1. tetragonal CeRuSi (P4/nmm, no. 129): r²SCAN magnetic moment 1.3 μB/formula unit
2. trigonal KPdCrF<sub>6</sub> (P-31c, no. 163): r2SCAN+U (remark: the magnetic order is undecided) magnetic moment 1.00 μB/formula unit
3. Zr2TcOs (Fm-3m): r²SCAN magnetic moment 0.00 μB/formula unit
4. wurtzite-stannite Cu<sub>2</sub>HgSiS<sub>4</sub>: r2SCAN+rVV10 magnetic moment 0.00 μB/formula unit
5. orthorhombic ScGa<sub>2</sub> (Cmmm, no. 65): r²SCAN magnetic moment 0.00 μB/formula unit
6. tetragonal NiSc<sub>4</sub>N<sub>4</sub> (I4/mmm, no. 139): r²SCAN magnetic moment 0.00 μB/formula unit
7. cubic YTh<sub>31</sub> (Pm-3m, no. 221): r²SCAN magnetic moment 0.00 μB/formula unit
8. K2PtCl6-type Rb<sub>2</sub>MoBr<sub>6</sub>: r²SCAN magnetic moment 2.00 μB/formula unit